DFT results

formula	space group	theory	result
tetragonal Nb₂RuB₂	P4/mnc, no. 128	DFT-r2SCAN	unit cell volume 237.0 Å³; number of formula units Z 4
rhombohedral Mn₆P₂Se₃	R3̄m, no. 166	r²SCAN+rVV10	conventional cell volume (hexagonal axes, 33 atoms) 592.0 Å³